Computed values

r²SCAN + SOC gives anatase-type O$_{2}$Zr a spin splitting of the valence band of 0.00 meV, a coefficient α of the SOC-induced valence-band spin splitting of 0.00 eV Å, a conduction-band spin splitting of 0.00 meV and a spin-splitting strength α in the conduction band of 0.00 eV Å.
r²SCANh gives Cs$_{4}$F$_{6}$Mn (R$\bar{3}$c, No. 167) an E$_{form}$ of -2.96 eV/atom.
r²SCAN gives an interfacial Zn_Ge or Zn_Si defect in the Si$_{0.5}$Ge$_{0.5}$/Si(001) heterostructure (0.84·10¹⁴ at./cm²) (remark: the alloy is an ordered stand-in) an E(impurity at interface) − E(impurity in bulk Si) of -0.45 eV and a ΔE$_{seg}$ (Si$_{0.5}$Ge$_{0.5}$ bulk → interface) of 0.10 eV.
r²SCAN gives MgMn$_{4}$P$_{2}$ (Cmmm, No. 65) a manganese 3d occupation number per atom of 5.7, an occupied Mn 3d band centre relative to E$_{F}$ of -2.93 eV, a phosphorus 3p occupation number per atom of 4.1 and an occupied P 3p band centre relative to E$_{F}$ of -4.78 eV.
HSE gives the Ag$_{2}$GaInS$_{4}$(101) surface (I$\bar{4}$, No. 82) (top layer S, then In, from the bulk band edges) a surface ionisation energy of 6.48 eV.
r²SCAN predicts that the AuCaMg$_{4}$(100) surface (Pmma, No. 51) (top layer Mg, then Mg and Mg and, on the other side, top layer CaMgAu, then Mg) has a mean surface energy γ of 0.89 J/m^2 and a mean tensile surface stress averaged over in-plane directions of 0.4 N/m.
r²SCAN+rVV10 predicts that CaSc$_{2}$O$_{4}$(001)/SnTe(100) has a work of separation W$_{sep}$ of 0.71 J/m^2, a closest atomic contact across the interface of 2.15 Å and an interface dipole of -0.56 eV.
r²SCAN+rVV10 predicts that Br$_{6}$Fr$_{2}$Pd (Fm$\bar{3}$m, No. 225) has an average Bader volume per Fr atom of 39.7 Å^3, an average Bader volume per Pd atom of 14.2 Å^3 and an average Bader volume per Br atom of 35.3 Å^3.
r²SCAN predicts that TiGeSi (Cmcm) has a silicon 3p occupation number per atom of 2.8 and an occupied Si 3p band centre relative to E$_{F}$ of -4.46 eV.
HSE12 gives RbCN (R3m) (on the lattice of KCN) a calculated E$_{g}$ of 6.88 eV.
r²SCAN predicts that AlAsC$_{2}$Nb$_{4}$ (P$\bar{6}$m2, No. 187) has a bulk modulus of 192 GPa.
r²SCAN+rVV10 predicts that As$_{2}$K$_{2}$V (Ibam, No. 72) (at 300 kelvin) has a 50% thermal conductivity accumulation frequency of 44 cm⁻¹ and a 90% thermal conductivity accumulation frequency of 251 cm⁻¹.
GGA-PBEsol predicts that CdLi$_{4}$N$_{2}$ (R$\bar{3}$m, No. 166) has a cell volume per atom of 10.9 A^3/atom.
r²SCAN+rVV10 predicts that amorphous Si$_{0.351}$C$_{0.649}$:H (6 at.% H, ρ = 2.788 g/cm³) (remark: a learned potential made the glass; this method failed its lab check; its conductivities tend to be low) has a harmonic Allen-Feldman heat conductivity at room temperature of 1.29 W/mK and a 300 K thermal diffusivity of 0.610 mm²/s.
r²SCAN+U and HSE06 predicts that Ni$_{2}$O$_{8}$Pt$_{3}$ (C2/m, No. 12) has a max. polar LO freq. of 698 cm⁻¹.
r²SCAN gives the (101) surface of Bi2Cu2O2TeS (P4mm) (ending in Te over O, from the bulk band edges) a surface ionisation energy of 4.92 eV.
r²SCAN gives Cd$_{Y}$ in y-O$_{7}$Si$_{2}$Y$_{2}$ (1-in-8 replacement) an a-axis length of 5.042 Å, a lattice parameter b of 8.046 Å, a lattice parameter c of 7.363 Å, a mean distance between the dopant and its 7 nearest neighbours of 2.410 Å and a relative change in volume per atom of 0.020 %.
r²SCAN+U predicts that Ti5IrO12 (Cmmm) has a calculated E$_{g}$ of 0.00 eV.
r²SCAN with HSE06 band edges predicts that Ti on Zn's site in Zn2TiO4 (P4322) (site 4a at 0 0.24 0) (remark: further charges may be stable) has a charge-state transition level (2+/1+) referenced to the VBM of 3.24 eV and a charge-state transition level (2+/1+) under the CBM of 0.92 eV.
HSE06+BSE gives CdF$_{6}$Hf (Fm$\bar{3}$m, No. 225) (pressurized to 16 GPa) a binding energy E$_{b}$ of the lowest-energy direct exciton of 2.307 eV, an excitation energy of the lowest-lying bright excitonic state of 7.172 eV and a n$_{BSE}$(589 nm) of 1.498.
r²SCAN predicts that Sc3HfCo8 (R3m) has a principal component of the electric field gradient at the hafnium site of 0.17 ×10²¹ V/m², a η of the EFG at Hf of 0.00, an unsigned quadrupole coupling constant (QCC) of Hf of 13.9 MHz and a highest Hf NQR frequency of 2.98 MHz.
HSE predicts that Fe$_{3}$H$_{10}$NO$_{14}$S$_{2}$ (C2, No. 5) has a calculated smallest valence-to-conduction band separation at the same k-point of 3.70 eV.
r²SCAN gives CdZn4Se5 (P3m1) a mean net atomic charge of Cd from Bader analysis of 0.80 e, a mean net atomic charge of Zn from Bader analysis of 0.84 e and a mean net atomic charge of Se from Bader analysis of -0.83 e.
r²SCAN gives K2GeF6 (P63mc) a Froehlich coupling parameter of the electron polaron of 5.49, an electron polaron binding energy E$_{p}$ of 213 meV, a polaronic electron mass of 3.4 m_e, a Fröhlich electron-phonon coupling parameter for holes of 19.0 and an average ħω_LO of 36 meV.